Calculated properties

Calculations on YH2Cl (Cmcm) with derived from G0W0 with the Bethe-Salpeter equation (from r2SCAN) yield a calculated mismatch between the optical gap and 4.4 eV of 0.45 eV.